DFT results

We ran r2SCAN+rVV10 on Ca2SnS4 (space group Cmmm) (at 600 K) and found that its median mean free path of heat-carrying phonons is 11 nm, its median heat-carrier speed is 2.7 km/s and its median phonon lifetime (heat-carrying modes) is 4.5 ps.

When Sr₃YFeO₆ (space group R3̄c) (at 600 K) is calculated with r2SCAN+U, the median mean free path of heat-carrying phonons is 11 nm, the median heat-carrier speed is 3.2 km/s and the median phonon lifetime (heat-carrying modes) is 2.9 ps.

We ran r2SCAN+rVV10 on PtSeS (space group P3m1) (at 600 K) and found that its median mean free path of heat-carrying phonons is 68 nm, its median heat-carrier speed is 2.8 km/s and its median phonon lifetime (heat-carrying modes) is 16 ps.

When Ba₄P₂S (space group Fd3̄m) (at 300 K) is calculated with r2SCAN+rVV10, the median mean free path of heat-carrying phonons is 25 nm, the median heat-carrier speed is 1.6 km/s and the median phonon lifetime (heat-carrying modes) is 14 ps.

We ran r2SCAN+rVV10 on Cs₂PbO₂ (space group P1̄) (at 300 K) and found that its median mean free path of heat-carrying phonons is 13 nm, its median heat-carrier speed is 1.3 km/s and its median phonon lifetime (heat-carrying modes) is 10 ps.

When Ba₂RhNbO₆ (space group Fm3̄m) (at 600 K) is calculated with r2SCAN, the median mean free path of heat-carrying phonons is 14 nm, the median heat-carrier speed is 3.1 km/s and the median phonon lifetime (heat-carrying modes) is 4.6 ps.

When AgPdF₄ (space group C2/m) (at 300 K) is calculated with r2SCAN, the median mean free path of heat-carrying phonons is 4.4 nm, the median heat-carrier speed is 2.2 km/s and the median phonon lifetime (heat-carrying modes) is 2.1 ps.

When La₂Pd₂O₇ (space group Fd3̄m) (at 300 K) is calculated with r2SCAN, the median mean free path of heat-carrying phonons is 91 nm, the median heat-carrier speed is 3.0 km/s and the median phonon lifetime (heat-carrying modes) is 18 ps.

We ran r2SCAN on Hf₃Si₂ (space group P4/mbm) (at 300 K) and found that its median mean free path of heat-carrying phonons is 160 nm, its median heat-carrier speed is 2.3 km/s and its median phonon lifetime (heat-carrying modes) is 78 ps.

We ran r2SCAN on BeGeAs2 (space group I-42d) (at 600 K) and found that its median mean free path of heat-carrying phonons is 140 nm, its median heat-carrier speed is 2.9 km/s and its median phonon lifetime (heat-carrying modes) is 48 ps.

We ran r2SCAN on Zr₃GeO₈ (space group I4̄2m) (at 600 K) and found that its median mean free path of heat-carrying phonons is 3.9 nm, its median heat-carrier speed is 3.5 km/s and its median phonon lifetime (heat-carrying modes) is 1.0 ps.

When Na₂TeBr₆ (space group R3̄) (at 300 K) is calculated with r2SCAN+rVV10, the median mean free path of heat-carrying phonons is 7.3 nm, the median heat-carrier speed is 1.2 km/s and the median phonon lifetime (heat-carrying modes) is 6.2 ps.

When Cs₂Sn(IO₃)₆ (space group R3̄) (at 300 K) is calculated with r2SCAN, the median mean free path of heat-carrying phonons is 16 nm, the median heat-carrier speed is 1.8 km/s and the median phonon lifetime (heat-carrying modes) is 9.2 ps.

We ran r2SCAN on perovskite HoGaO₃ (at 300 K) and found that its median mean free path of heat-carrying phonons is 50 nm, its median heat-carrier speed is 2.9 km/s and its median phonon lifetime (heat-carrying modes) is 16 ps.

We ran r2SCAN on Ca₅Ge₃O₁₁ (space group P1̄) (at 300 K) and found that its median mean free path of heat-carrying phonons is 11 nm, its median heat-carrier speed is 3.0 km/s and its median phonon lifetime (heat-carrying modes) is 3.4 ps.

We ran r2SCAN+U on TiVF6 (space group R-3) (at 600 K) and found that its median mean free path of heat-carrying phonons is 2.9 nm, its median heat-carrier speed is 3.0 km/s and its median phonon lifetime (heat-carrying modes) is 1.2 ps.

We ran r2SCAN+rVV10 on NaAg₃HfSe₄ (space group P4̄3m) (at 300 K) and found that its median mean free path of heat-carrying phonons is 7.2 nm, its median heat-carrier speed is 1.1 km/s and its median phonon lifetime (heat-carrying modes) is 6.6 ps.

When Na₄OI₂ (space group I4/mmm) (at 300 K) is calculated with r2SCAN, the median mean free path of heat-carrying phonons is 13 nm, the median heat-carrier speed is 1.8 km/s and the median phonon lifetime (heat-carrying modes) is 6.4 ps.

We ran r2SCAN on Mn2CoSn (space group Imm2) (at 600 K) and found that its median mean free path of heat-carrying phonons is 4.9 nm, its median heat-carrier speed is 2.8 km/s and its median phonon lifetime (heat-carrying modes) is 1.6 ps.

We ran r2SCAN on LiInF₄ (space group Pbcn) (at 300 K) and found that its median mean free path of heat-carrying phonons is 16 nm, its median heat-carrier speed is 2.3 km/s and its median phonon lifetime (heat-carrying modes) is 6.4 ps.

When Cs₃SbS₄ (space group Pnma) (at 300 K) is calculated with r2SCAN+rVV10, the median mean free path of heat-carrying phonons is 5.2 nm, the median heat-carrier speed is 1.2 km/s and the median phonon lifetime (heat-carrying modes) is 4.6 ps.

When MgMnF₆ (space group R3̄) (at 300 K) is calculated with r2SCAN+U, the median mean free path of heat-carrying phonons is 31 nm, the median heat-carrier speed is 3.2 km/s and the median phonon lifetime (heat-carrying modes) is 8.4 ps.

When Ca₄Ta₂O₉ (space group P3̄c1) (at 600 K) is calculated with r2SCAN, the median mean free path of heat-carrying phonons is 19 nm, the median heat-carrier speed is 2.9 km/s and the median phonon lifetime (heat-carrying modes) is 6.0 ps.

When CuGePS (space group R3m) (at 300 K) is calculated with r2SCAN, the median mean free path of heat-carrying phonons is 180 nm, the median heat-carrier speed is 2.9 km/s and the median phonon lifetime (heat-carrying modes) is 49 ps.